Calculated properties

[r²SCAN+U] Ag2NiO3 (No. 164): spin polarization at EF = 100 %